Calculated properties

Compound; Symmetry; Functional; Formation energy of a 5 nm nanoparticle from MLIP-relaxed slabs (no DFT relaxation) [eV per atom]
Li2Hf5(CN2)2N6; P-3m1; r²SCAN, with faces that a learned potential relaxed and DFT didn't; -1.227